DFT results

CaMgO$_2$ [Fd-3m] / DFT-r2SCAN / total magnetic moment 0.00 μB/formula unit
Mn3Ta2O8 [I41/a] / rev-vdW-DF2 (remark: in its own antiferromagnetic order) / magnetic moment 0.00 μB/formula unit
HfZr$_3$O$_8$ [P-1] / r²SCAN+rVV10 / total spin moment 0.00 μB per formula unit
GaB [P1] / DFT-r2SCAN / net moment 0.00 μB per formula unit
CsBr$_2$F [Cm] / r²SCAN+rVV10 / total magnetic moment 0.00 μB/formula unit
LuFeNi [Imma] / DFT-r2SCAN / total spin moment 2.49 μB/formula unit
BaIr$_2$Cu [R3m] / DFT-r2SCAN / net moment per formula unit 0.99 μB
Ag$_3$Au$_8$ [C2/m] / DFT-r2SCAN / total magnetic moment per formula unit 0.00 μB
TiTeSe4 [Cmcm] / optB86b-vdW / magnetic moment per formula unit 0.00 μB
CeAgOS [P4/nmm] / DFT-HSE06 (remark: another spin order may be lower) / magnetic moment 1.0 μB/formula unit
YMoO3 [Pnma] / r²SCANh / total magnetic moment per formula unit 0.00 μB
Mo4GaC3 [P63/mmc] / DFT-r2SCAN / net magnetic moment per formula unit 0.00 μB